{"compound": "Cr3ReB2", "space_group": "Fmm2", "method": "r²SCAN", "largest atomic moment [μB]": 1.22, "magnetisation [T]": 0.00, "size of the spin polarisation at Fermi level [%]": 1, "lead of parallel spins over the best other order [meV per magnetic atom]": -16}
{"compound": "triclinic Ca3La2YO12B3", "space_group": "P1", "method": "r²SCAN", "calculated band gap [eV]": 4.5}
{"compound": "tetragonal KCsI2", "space_group": "P4/mmm", "method": "PBEsol", "transverse speed of sound in a polycrystal [km/s]": 1.186, "elastic Debye temperature [K]": 106.7}
{"compound": "cubic Rh16Pa6Si7", "space_group": "Fm-3m", "method": "r²SCAN", "magnetic moment [μB per atom]": 0.0}